First-principles data

HSE06 hybrid DFT gives Cd2Pt3Fe [P4/mmm, no. 123] (on the lattice of FePt3Zn2) a calculated energy band gap of 0.0 eV. HSE06 hybrid DFT predicts that GaAgTe2 [I-42d, no. 122] has a calculated largest spacing between adjacent energy levels near the Fermi level of 1.174 eV and a calculated energy gap between occupied and unoccupied states of 1.174 eV. Measurements on GaAgTe2 (I-42d) find a band gap of 1.32 eV (chalcopyrite, direct). GGA-PBEsol gives a (010) slab of Ag3BrI2 [Imm2, no. 44] (6.7 Å film) a surface ionization potential of 5.7 eV. r²SCAN+rVV10 predicts that the trigonal La2O3 (0001)/cubic CdTe (100) interface has an interfacial work of separation of 0.447 J/m2, a shortest interfacial contact distance of 2.27 angstrom and an interface dipole of -0.889 eV. HSE06+D3 predicts that Bi2Br4ICl [Cm, no. 8] has a calculated density of 4.897 g/cm3, a mean nearest-neighbor separation of 2.837 angstrom, a unit-cell parameter a of 7.256 angstrom, a cell length b of 12.61 angstrom, a lattice parameter c of 7.122 angstrom and a β (conventional cell) of 110.5 deg. GGA-PBEsol predicts that Hg3Mg2Se3Te2 [R3m, no. 160] (+1.5% biaxial strain in the (0001) plane) has a frequency of the lowest Γ-point optical mode (negative values denote imaginary frequencies) of 16.91 cm^-1. r2SCAN meta-GGA predicts that Pt2AuGe4 [C2/m] (remark: elastically unstable) has a calculated density of 11.3 g/cm3. r2SCAN meta-GGA gives BiAgS2 [R-3m, no. 166] a bandgap pressure coefficient α_P of -14.0 meV/GPa, a calculated derivative of the band gap with respect to ln V of 0.94 eV, a calculated hydrostatic deformation potential of the lowest direct gap (dE/d ln V) of 0.47 eV and a bulk modulus (K) of 66.9 GPa. r2SCAN meta-GGA gives MgTlF3 [R-3m, no. 166] a ΔE_f of -3.1 eV per atom. r2SCAN meta-GGA predicts that Al4Ga3Ca [P4/mmm, no. 123] has a modulus of rigidity (G) of 35.3 GPa, a tensile modulus of 89.9 GPa, a Poisson's coefficient ν of 0.27, a calculated density of 3.80 g/cm3, a bulk modulus (K) of 65.5 GPa and an A^U of 0.23. r2SCAN meta-GGA gives ZnRuMo [I4mm, no. 107] a real permittivity ε′ at 633 nm of 5.1 and an ε″(633 nm) of 24. r2SCAN meta-GGA gives a (100) slab of PtCuPSe2 [Cmc21, no. 36] (PtCuPSe2 termination above PtCuPSe2) a WF of 5.2 eV.